Simulation summary

We ran MS-B86bl on In3Al3P5Sb in P3m1 and found that its calculated bandgap energy is 0.0 eV.
We ran r2SCAN meta-GGA on Rb4U3O8(AsO4)2 in P2_1/m and found that its me* (DOS) is 22 m₀, its effective density of states for electrons at T = 300 K is 2.7e+21 per cm³, its ΔE to next CB is 0.00 eV, its valence-band hole effective mass is 11 m₀, its density-of-states mass md* for holes is 12 m₀ and its Nv at 300 K is 1.1e+21 per cm³.
When Ru2Cu2Co in Immm is calculated with DFT (PBEsol), the softest optical mode frequency at q = 0 (negative if unstable) is 111.2 cm^-1.
When Sr2Ag7Al12 in P-6 is calculated with r2SCAN meta-GGA, the average partial charge on strontium by Bader partitioning is 1.35 e, the average partial charge on silver by Bader partitioning is -1.96 e and the average partial charge on aluminum by Bader partitioning is 0.92 e.